Computed values

With r²SCAN, we obtain for Cu4Sc3Si4 (Immm) a cell volume V of 327.8 Å³ and a number of atoms in the cell of 22. Calculations on NbTaO5 (Pnma) with r²SCAN yield a conventional cell volume (28 atoms) of 500.4 Å³. Calculations on Zn3CdSe2Te2 (R3m) with HSE06 yield a conventional cell volume (hexagonal axes) of 659.7 Å³, a number of atoms in the cell of 24 and a volume per atom of 27.49 Å³. With r²SCAN, we obtain for Al2Zn15Sr2 (R-3m) a unit cell volume (hexagonal axes, 57 atoms) of 947.3 Å³. With r²SCAN, we obtain for V4Dy3LaO16 (P-4m2) a cell volume V of 329.3 Å³ and a number of atoms in the cell of 24. With PBEsol, we obtain for calcium peroxide (CaO2) (I41/amd) a volume of the conventional unit cell of 197.7 Å³ and a number of formula units Z of 4. Calculations on C3Ge2Si (P3m1) with LDA yield a unit cell volume (6 atoms) of 65.88 Å³. With PBEsol, we obtain for Zr3TiS8 (Pmm2) a unit-cell volume of 276.4 Å³, a number of formula units Z of 1 and a volume per atom of 23.03 Å³. Calculations on CoGa2S4 (I-4) with r2SCAN+rVV10 yield a cell volume (14 atoms) of 284.1 Å³ and a volume per atom of 20.29 Å³. Calculations on Na3SbS4 (I-43m) with r2SCAN+D3(BJ) yield a unit cell volume (Z = 2) of 355.6 Å³ and a volume per atom of 22.22 Å³. Calculations on CuNa4CsO2Se (P4/mmm) with LDA yield a volume of the conventional unit cell of 200.0 Å³ and a number of atoms in the cell of 9. Calculations on CuNi2Sc3 (P-3m1) with PET-OMAD-S (machine-learned potential) yield a unit cell volume (12 atoms) of 187.4 Å³.